First-principles data

r²SCAN run on La3IrIn3Si2 (space group P-62m) finished: mean Bader atomic volume of lanthanum = 23.0 Å³, mean Bader atomic volume of iridium = 26.4 Å³, mean Bader atomic volume of indium = 22.3 Å³, mean Bader atomic volume of silicon = 27.7 Å³
r2SCAN+rVV10 run on TlBr3 (thallic bromide) (space group C2/m) finished: mean Bader atomic volume of thallium = 19.3 Å³, mean Bader atomic volume of bromine = 36.3 Å³
r²SCAN run on Er3Co11B4 (space group P6/mmm) finished: mean Bader atomic volume of erbium = 14.0 Å³, mean Bader atomic volume of cobalt = 12.1 Å³, mean Bader atomic volume of boron = 8.2 Å³
r²SCAN run on MgBeGeO4 (space group I-4) finished: mean Bader atomic volume of magnesium = 5.3 Å³, mean Bader atomic volume of beryllium = 1.3 Å³, mean Bader atomic volume of germanium = 7.7 Å³, mean Bader atomic volume of oxygen = 15.4 Å³
r²SCAN run on Ca2Cu3Si (space group R-3m) finished: mean Bader atomic volume of calcium = 13.2 Å³, mean Bader atomic volume of copper = 18.0 Å³, mean Bader atomic volume of silicon = 21.5 Å³
r2SCAN+rVV10 run on La4PTe3 (space group Cmmm) finished: mean Bader atomic volume of lanthanum = 24.2 Å³, mean Bader atomic volume of phosphorus = 33.9 Å³, mean Bader atomic volume of tellurium = 42.4 Å³
r²SCAN run on SrBeAs2 (space group Fmm2) finished: mean Bader atomic volume of strontium = 18.9 Å³, mean Bader atomic volume of beryllium = 2.9 Å³, mean Bader atomic volume of arsenic = 31.2 Å³
r²SCAN run on V2Ni6Pt (space group C2/m) finished: mean Bader atomic volume of vanadium = 9.1 Å³, mean Bader atomic volume of nickel = 11.2 Å³, mean Bader atomic volume of platinum = 17.3 Å³
r²SCAN run on Ta6NbRu5 (space group Immm) finished: mean Bader atomic volume of tantalum = 14.1 Å³, mean Bader atomic volume of niobium = 15.3 Å³, mean Bader atomic volume of ruthenium = 18.4 Å³
r2SCAN+rVV10 run on Y8PtAs3Te4 (space group R-3m) finished: mean Bader atomic volume of yttrium = 16.2 Å³, mean Bader atomic volume of platinum = 36.6 Å³, mean Bader atomic volume of arsenic = 34.2 Å³, mean Bader atomic volume of tellurium = 40.3 Å³
r²SCAN run on Ca2Ag7Al3 (space group P2/m) finished: mean Bader atomic volume of calcium = 14.8 Å³, mean Bader atomic volume of silver = 23.2 Å³, mean Bader atomic volume of aluminum = 15.2 Å³
r²SCAN run on MgFePt6 (space group P4/mmm) finished: mean Bader atomic volume of magnesium = 4.9 Å³, mean Bader atomic volume of iron = 9.4 Å³, mean Bader atomic volume of platinum = 17.5 Å³
r²SCAN run on Zr2PdGe2 (space group C2/m) finished: mean Bader atomic volume of zirconium = 15.6 Å³, mean Bader atomic volume of palladium = 19.1 Å³, mean Bader atomic volume of germanium = 19.7 Å³
r²SCAN run on Er2CoAl3 (space group P6_3/mmc) finished: mean Bader atomic volume of erbium = 16.8 Å³, mean Bader atomic volume of cobalt = 21.5 Å³, mean Bader atomic volume of aluminum = 18.2 Å³
r2SCAN+rVV10 run on LaSbSe (space group P4/nmm) finished: mean Bader atomic volume of lanthanum = 21.8 Å³, mean Bader atomic volume of antimony = 30.3 Å³, mean Bader atomic volume of selenium = 31.6 Å³
r2SCAN+U+rVV10 run on MgMn3Cl8 (space group R-3m) finished: mean Bader atomic volume of magnesium = 5.5 Å³, mean Bader atomic volume of manganese = 11.2 Å³, mean Bader atomic volume of chlorine = 29.0 Å³
r²SCAN run on Ta4AlC3 MAX phase finished: mean Bader atomic volume of tantalum = 13.1 Å³, mean Bader atomic volume of aluminum = 16.4 Å³, mean Bader atomic volume of carbon = 11.0 Å³
r2SCAN+rVV10 run on Cs3Sc2PuTe6 (space group C2/m) finished: mean Bader atomic volume of cesium = 39.3 Å³, mean Bader atomic volume of scandium = 12.3 Å³, mean Bader atomic volume of plutonium = 23.4 Å³, mean Bader atomic volume of tellurium = 46.9 Å³
r²SCAN run on Na4BiInO6 (space group C2) finished: mean Bader atomic volume of sodium = 8.0 Å³, mean Bader atomic volume of bismuth = 12.8 Å³, mean Bader atomic volume of indium = 12.1 Å³, mean Bader atomic volume of oxygen = 15.8 Å³
r²SCAN run on La2Nb3O8S2 (space group Pnnm) finished: mean Bader atomic volume of lanthanum = 18.0 Å³, mean Bader atomic volume of niobium = 10.3 Å³, mean Bader atomic volume of oxygen = 13.0 Å³, mean Bader atomic volume of sulfur = 26.6 Å³
r²SCAN run on Cs2TlBiF6 (space group Fm-3m) finished: mean Bader atomic volume of cesium = 39.6 Å³, mean Bader atomic volume of thallium = 27.7 Å³, mean Bader atomic volume of bismuth = 17.1 Å³, mean Bader atomic volume of fluorine = 18.4 Å³
r2SCAN+rVV10 run on BaSrOSe (space group Pca2_1) finished: mean Bader atomic volume of barium = 29.0 Å³, mean Bader atomic volume of strontium = 21.1 Å³, mean Bader atomic volume of oxygen = 22.4 Å³, mean Bader atomic volume of selenium = 46.7 Å³
r2SCAN+U run on NaMoO(P2O7) (space group P212121) finished: mean Bader atomic volume of sodium = 9.5 Å³, mean Bader atomic volume of molybdenum = 9.7 Å³, mean Bader atomic volume of phosphorus = 2.8 Å³, mean Bader atomic volume of oxygen = 16.1 Å³
r²SCAN run on Fe2Ni9Zn (space group P4/mmm) finished: mean Bader atomic volume of iron = 10.1 Å³, mean Bader atomic volume of nickel = 11.1 Å³, mean Bader atomic volume of zinc = 10.5 Å³